r²SCAN predicts that Sr2Pt4CuAl3 in P-4m2, #115 has an energy above hull of 34 meV/atom, a cohesive energy of 5.03 eV/atom, a states at Fermi level of 0.40 per eV per atom, an unenhanced Sommerfeld coefficient of 9.4 mJ/(mol K²), a density of 9.43 g/cm³ and a formation energy with spin-orbit coupling of -0.899 eV/atom.
r²SCAN predicts that Ca4Ni in Pm-3m, #221 has an energy above hull of 48 meV/atom, a cohesive energy of 2.60 eV/atom, a states at Fermi level of 0.65 per eV per atom, an unenhanced Sommerfeld coefficient of 7.60 mJ/(mol K²) and a density of 2.10 g/cm³.
r2SCAN, quasi-harmonic to first order, at constant pressure, with the electrons' part, if any gives CaPdBi in Pnma, #62 a heat capacity at constant pressure at 300 K by r2SCAN of 75.9 J/(mol K).
PET-MAD, harmonic, at constant volume, on a structure that the potential relaxed and DFT didn't predicts that MgSi2Se5 in C2/m has a harmonic heat capacity at 298 K by a learned potential of 179.2 J/(mol K).
r²SCAN predicts that V6FeIr in Amm2, #38 has an energy above hull of 52 meV/atom, a cohesive energy of 5.25 eV/atom, a states at Fermi level of 0.59 per eV per atom, an unenhanced Sommerfeld coefficient of 11.20 mJ/(mol K²), a density of 8.85 g/cm³ and a formation energy with spin-orbit coupling of -0.276 eV/atom.
r²SCAN gives Cu2Si2AsP3 in C2, #5 an isochoric heat capacity (50 K) of 37.6 J/(mol K), an isochoric heat capacity (100 K) of 88.0 J/(mol K), an isochoric heat capacity (200 K) of 148.0 J/(mol K), an isochoric heat capacity (298 K) of 172.8 J/(mol K), an isochoric heat capacity (600 K) of 192.0 J/(mol K) and an isochoric heat capacity (1000 K) of 196.8 J/(mol K).
r²SCAN predicts that Pt3Cu4 in Imm2 has an energy above hull of 66 meV/atom, a cohesive energy of 4.77 eV/atom, a states at Fermi level of 0.58 per eV per atom, an unenhanced Sommerfeld coefficient of 9.52 mJ/(mol K²), a density of 14.99 g/cm³ and a formation energy with spin-orbit coupling of -0.102 eV/atom.
r²SCAN predicts that Nb2Ni2Sn in Cmmm, #65 has an energy above hull of 79 meV/atom, a cohesive energy of 5.28 eV/atom, a states at Fermi level of 0.58 per eV per atom, an unenhanced Sommerfeld coefficient of 6.85 mJ/(mol K²), a density of 9.06 g/cm³ and a formation energy with spin-orbit coupling of -0.193 eV/atom.
r²SCAN predicts that Tm2Zn17 in P6_3/mmc, #194 has an energy above hull of 0.0 meV/atom, a states at Fermi level of 0.24 per eV per atom, an unenhanced Sommerfeld coefficient of 10.6 mJ/(mol K²) and a density of 8.32 g/cm³.
r²SCAN predicts that Zr2Ir2Al in Immm, #71 has an energy above hull of 53 meV/atom, a cohesive energy of 6.79 eV/atom, a states at Fermi level of 0.69 per eV per atom, an unenhanced Sommerfeld coefficient of 8.10 mJ/(mol K²), a density of 10.92 g/cm³ and a formation energy with spin-orbit coupling of -0.947 eV/atom.
PBEsol+DMFT predicts that PdCo2Ge2 in P4/mbm, #127 has an electronic heat capacity coefficient γ of 10.290 mJ/(mol K²).
r2SCAN+rVV10 gives NdSbOSe2 in P4/nmm, #129 an energy above hull of 0.0 meV/atom, a states at Fermi level of 0.007 per eV per atom, an unenhanced Sommerfeld coefficient of 0.080 mJ/(mol K²), a density of 6.26 g/cm³ and a formation energy with spin-orbit coupling of -1.813 eV/atom.
r²SCAN gives AgAl:Ga (2 Ga_Al per 10 Al sites) a volume change on forming from the elements of -1.87 %, a heat of formation of -0.0109 eV/atom and an energy above competing phases of 0.0099 eV/atom.
r2SCAN, harmonic, at constant volume predicts that Ni7PdGe8 in P-1, #2 has a harmonic heat capacity at 298 K by r2SCAN of 373 J/(mol K).
r²SCAN predicts that TiNiPdIn in F-43m, #216 has an energy above hull of 72 meV/atom, a cohesive energy of 4.42 eV/atom, a states at Fermi level of 0.86 per eV per atom, an unenhanced Sommerfeld coefficient of 8.08 mJ/(mol K²) and a density of 8.91 g/cm³.
r²SCAN gives Y5Ir3 in P6_3/mcm, #193 an energy above hull of 49 meV/atom, a cohesive energy of 6.03 eV/atom, a states at Fermi level of 0.59 per eV per atom, an unenhanced Sommerfeld coefficient of 11.12 mJ/(mol K²), a density of 9.07 g/cm³ and a formation energy with spin-orbit coupling of -0.763 eV/atom.